DFT results

DFT (r2SCAN) gives SrPt5Ge2 (No. 71) a distance to the convex hull of 6 meV/atom, an E_coh of 5.41 eV per atom, a Fermi-level density of states of 0.31 per eV per atom, an unrenormalized Sommerfeld coefficient γ0 of 5.76 mJ/(mol K²), a D_calc of 14.14 g cm⁻³ and a formation energy with SOC of -0.635 eV per atom.
DFT (r2SCAN) predicts that Mg2Pt3Al2 (No. 166) has a distance to the convex hull of 0.0 meV/atom, an E_coh of 4.95 eV per atom, a Fermi-level density of states of 0.20 per eV per atom, an unrenormalized Sommerfeld coefficient γ0 of 3.36 mJ/(mol K²), a D_calc of 9.99 g cm⁻³ and a formation energy with SOC of -0.972 eV per atom.
DFT (r2SCAN) gives ZnTi4N2S (No. 187) a distance to the convex hull of 58 meV/atom, an E_coh of 5.53 eV per atom, a Fermi-level density of states of 0.48 per eV per atom, an unrenormalized Sommerfeld coefficient γ0 of 9.12 mJ/(mol K²) and a D_calc of 5.24 g cm⁻³.
DFT (r2SCAN) predicts that FeRuIr2 (P4/mmm) has a distance to the convex hull of 47 meV/atom, an E_coh of 6.38 eV per atom, a Fermi-level density of states of 0.69 per eV per atom, an unrenormalized Sommerfeld coefficient γ0 of 6.48 mJ/(mol K²), a D_calc of 16.6 g cm⁻³ and a formation energy with SOC of -0.083 eV per atom.
DFT (r2SCAN) predicts that La3In4 (Cmcm) has a distance to the convex hull of 66 meV/atom, an E_coh of 3.66 eV per atom, a Fermi-level density of states of 0.59 per eV per atom, an unrenormalized Sommerfeld coefficient γ0 of 9.80 mJ/(mol K²) and a D_calc of 6.70 g cm⁻³.
r2SCAN+rVV10 predicts that Y3N2 (R-3m) has a distance to the convex hull of 32 meV/atom, an E_coh of 6.12 eV per atom, a Fermi-level density of states of 0.39 per eV per atom, an unrenormalized Sommerfeld coefficient γ0 of 4.60 mJ/(mol K²) and a D_calc of 5.34 g cm⁻³.
DFT (r2SCAN) predicts that NbPd8 (No. 139) has a distance to the convex hull of 0.0 meV/atom, an E_coh of 4.66 eV per atom, a Fermi-level density of states of 0.64 per eV per atom, an unrenormalized Sommerfeld coefficient γ0 of 13.59 mJ/(mol K²) and a D_calc of 11.57 g cm⁻³.
DFT (r2SCAN) gives ordered LiAgAuIn0.5Al0.5 (No. 115) a distance to the convex hull of 3 meV/atom, an E_coh of 3.11 eV per atom, a Fermi-level density of states of 0.26 per eV per atom, an unrenormalized Sommerfeld coefficient γ0 of 2.44 mJ/(mol K²), a D_calc of 9.68 g cm⁻³ and a formation energy with SOC of -0.398 eV per atom.
DFT (r2SCAN) gives LaRh6GeSi3 (No. 187) a distance to the convex hull of 42 meV/atom, an E_coh of 5.88 eV per atom, a Fermi-level density of states of 0.32 per eV per atom, an unrenormalized Sommerfeld coefficient γ0 of 8.4 mJ/(mol K²) and a D_calc of 9.17 g cm⁻³.
DFT (r2SCAN) gives Ca9In3O2 (No. 12) a distance to the convex hull of 22 meV/atom, an E_coh of 3.48 eV per atom, a Fermi-level density of states of 0.32 per eV per atom, an unrenormalized Sommerfeld coefficient γ0 of 10.6 mJ/(mol K²) and a D_calc of 3.40 g cm⁻³.
r2SCAN+rVV10 predicts that La6PtS5 (C2/m) has a distance to the convex hull of 21 meV/atom, an E_coh of 6.15 eV per atom, a Fermi-level density of states of 0.42 per eV per atom, an unrenormalized Sommerfeld coefficient γ0 of 11.9 mJ/(mol K²), a D_calc of 6.39 g cm⁻³ and a formation energy with SOC of -2.236 eV per atom.
r2SCAN+rVV10 gives ZnInSnSe4 (No. 74) a distance to the convex hull of 82 meV/atom, an E_coh of 3.23 eV per atom, a Fermi-level density of states of 0.28 per eV per atom, an unrenormalized Sommerfeld coefficient γ0 of 4.62 mJ/(mol K²), a D_calc of 5.81 g cm⁻³ and a formation energy with SOC of -0.564 eV per atom.
DFT (r2SCAN) gives SrMgAu (No. 62) a distance to the convex hull of 0.0 meV/atom, an E_coh of 2.94 eV per atom, a Fermi-level density of states of 0.57 per eV per atom, an unrenormalized Sommerfeld coefficient γ0 of 4.05 mJ/(mol K²), a D_calc of 6.51 g cm⁻³ and a formation energy with SOC of -0.644 eV per atom.
DFT (r2SCAN) predicts that Ta2PtAl3 (No. 166) has a distance to the convex hull of 25 meV/atom, an E_coh of 6.07 eV per atom, a Fermi-level density of states of 0.39 per eV per atom, an unrenormalized Sommerfeld coefficient γ0 of 5.58 mJ/(mol K²), a D_calc of 11.43 g cm⁻³ and a formation energy with SOC of -0.671 eV per atom.
DFT (r2SCAN) gives Ca3Pd4Si4 (Immm) a distance to the convex hull of 18 meV/atom, an E_coh of 4.57 eV per atom, a Fermi-level density of states of 0.40 per eV per atom, an unrenormalized Sommerfeld coefficient γ0 of 10.3 mJ/(mol K²) and a D_calc of 5.15 g cm⁻³.
DFT (r2SCAN) predicts that Cu3Zn (No. 59) has a distance to the convex hull of 0.0 meV/atom, an E_coh of 3.36 eV per atom, a Fermi-level density of states of 0.25 per eV per atom, an unrenormalized Sommerfeld coefficient γ0 of 2.40 mJ/(mol K²) and a D_calc of 8.94 g cm⁻³.